compound	space group	method	result
Na2CdBr2Cl2	Cmmm, no. 65	SCAN+rVV10	cell volume V 357.0 Å³; number of formula units Z 2
In2Al5GaTe4S4	Cm, no. 8	PET-OMAD-S+D3(BJ) (machine-learned potential)	cell volume V 794.5 Å³; number of atoms in the cell 32
titanium niobium selenide (Ti3NbSe8)	P-6m2, no. 187	rev-vdW-DF2	volume of the conventional unit cell (Z = 1) 257.5 Å³
Hf2Ag	Cmmm	r2SCAN	unit cell volume (12 atoms) 240.8 Å³; volume per atom 20.07 Å³
scandium iridium oxide (ScIrO4)	P21/c, no. 14	r2SCAN	unit-cell volume (Z = 4) 268.1 Å³; volume per atom 11.17 Å³
β-Nb2N	-	PET-OMat-S (machine-learned potential)	unit-cell volume 124.2 Å³; number of formula units Z 3
Zr-Au-Ag compound ZrAuAg4	P6/mmm, no. 191	SevenNet-l3i5 (machine-learned potential)	volume of the unit cell (Z = 1) 114.6 Å³
Sn3SiSeO7	C2, no. 5	PBEsol	cell volume (24 atoms) 335.4 Å³
FeB-type HfSi	-	r2SCAN	unit cell volume (8 atoms) 135.4 Å³
hafnium ruthenium germanide (HfRu4Ge2)	P42/mnm, no. 136	r2SCAN	cell volume V 214.9 Å³; number of atoms in the cell 14
gadolinium ruthenium boride (GdRu3B2)	P6/mmm, no. 191	PBE	cell volume 79.92 Å³; number of atoms in the cell 6
lanthanum yttrium oxide (LaYO3)	P-6m2, no. 187	PET-OMAD-S (machine-learned potential)	unit cell volume (5 atoms) 103.4 Å³
nickel zinc gallium nitride (Ni4ZnGaN2)	P-6m2, no. 187	HSE06	volume of the unit cell (Z = 1) 83.83 Å³
hafnium titanium phosphide (Hf3TiP5)	Cm, no. 8	PBEsol	unit cell volume 329.0 Å³; number of formula units Z 2
Al4SeS3Te2	Cm, no. 8	HSE06	volume of the conventional unit cell 528.8 Å³; number of formula units Z 2
Co-Au-In compound CoAuIn3	P3m1, no. 156	MS2	unit cell volume (Z = 1) 95.67 Å³